PBE+U predicts that the nickel manganese gallium oxide Ni₂Mn₃GaO₈ in P2/c, monoclinic (remark: another spin order may be lower) has a magnetic moment per formula unit of 7.99 μB.
r2SCAN-L predicts that intermetallic Fe₂NiSn in F4̄3m, cubic (remark: another spin order may be lower) has a magnetic moment per formula unit of 5.31 μB.
DFT-PBE gives intermetallic Fe₇Ni in Im3̄m, cubic a magnetic moment of 17.98 μB/formula unit.
r2SCAN+rVV10 gives the silver bismuth mercury bromide AgBiHgBr₆ in R3, rhombohedral a net moment of 0.00 μB per formula unit.
HSEsol gives the lithium strontium tantalum oxide LiSr₂TaO₅ in Imma, orthorhombic a total magnetic moment per formula unit of 0.00 μB.
SCAN predicts that intermetallic CrIr₃ in Pm3̄m, cubic has a magnetic moment per formula unit of 1.31 μB.
DFT (r2SCAN) gives K3Hf4Ti8N16 in R3m a magnetic moment of 0.00 μB/formula unit.
r2SCAN+rVV10 gives the potassium calcium iodide K₄CaI₆ in R3̄c, rhombohedral a magnetic moment of 0.00 μB/formula unit.
r2SCAN+rVV10 predicts that the cadmium indium fluoride CdInF₃ in Pnma, orthorhombic has a total spin moment per formula unit of 0.00 μB.
r2SCAN+SOC gives L12 VPd₃ (remark: other calculations of this phase find no net moment) a magnetic moment of 1.33 μB per formula unit.
DFT (LDA) predicts that the iron aluminum oxide FeAl₂O₄ in Fd3̄m, cubic (remark: in its own antiferromagnetic order) has a net moment per formula unit of 0.00 μB.
DFT (r2SCAN) predicts that Fe2V4O13 in Fmmm (remark: another spin order may be lower) has a magnetic moment of 9.97 μB/formula unit.
DFT (LDA) predicts that the sodium manganese tin sulfide Na₂MnSnS₄ in I4̄, tetragonal has a total magnetic moment of 0.00 μB/formula unit.
DFT (r2SCAN) predicts that the bismuth cadmium vanadium oxide BiCd₂VO₆ in Cmc2₁, orthorhombic has a magnetic moment of 0.00 μB/formula unit.
r2SCAN+rVV10 predicts that Ba2MnBi2 in Ibam has a net magnetic moment of 0.00 μB/formula unit.
DFT (r2SCAN) gives LaIr4In6 in P-6m2 a magnetic moment per formula unit of 0.00 μB.
r2SCAN+rVV10 gives the thallium lead selenide Tl₂Pb₂Se₃ in R3̄m, rhombohedral a magnetic moment of 0.00 μB per formula unit.
DFT (LDA) predicts that 2H-VTe2 in P63/mmc (remark: other calculations of this phase find no net moment) has a total spin moment per formula unit of 0.64 μB.
r2SCAN+rVV10 predicts that the thallium copper osmium chloride TlCuOsCl₆ in C2, monoclinic has a net moment of 2.00 μB per formula unit.
r2SCAN+rVV10 predicts that the europium lead phosphide EuPb₂P₂ in R3̄m, rhombohedral has a total magnetic moment of 6.99 μB per formula unit.
r2SCAN+SOC predicts that TiTaFeCo in F-43m (remark: another spin order may be lower) has a total spin moment of 1.86 μB/formula unit.
DFT (r2SCAN) predicts that HfTa2B2C2 in P-6m2 has a total magnetic moment per formula unit of 0.00 μB.
DFT (r2SCAN) gives BaSrMgReO₆ in F4̄3m, cubic (remark: another spin order may be lower) a magnetic moment per formula unit of 1.0 μB.
r2SCAN+U gives the cesium cerium mercury iodide Cs₂CeHgI₆ in Fm3̄m, cubic a net magnetic moment of 1.95 μB per formula unit.
hybrid DFT (HSE06) predicts that In₂TiFCl₄ in P4/mmm, tetragonal (remark: another spin order may be lower) has a net magnetic moment per formula unit of 1.00 μB.
revTPSS predicts that NiAg in Cmmm has a net magnetic moment per formula unit of 0.32 μB.
r2SCAN+rVV10 predicts that ThSnS4 in I41/a has a net moment per formula unit of 0.00 μB.
DFT-PBE predicts that half-Heusler MnPtSn has a magnetic moment of 3.65 μB/formula unit.
DFT (LDA) predicts that LaNdH6 in R-3m (remark: another spin order may be lower) has a total magnetic moment of 3.13 μB/formula unit.
DFT (r2SCAN) predicts that intermetallic AgCd in Fd3̄m, cubic has a net magnetic moment of 0.00 μB/formula unit.
r2SCAN+rVV10 predicts that Rh3SbTe5 in Pmn21 has a net magnetic moment per formula unit of 0.00 μB.
DFT (r2SCAN) predicts that intermetallic Y₃Au₂ in P4/mbm, tetragonal has a net moment per formula unit of 0.00 μB.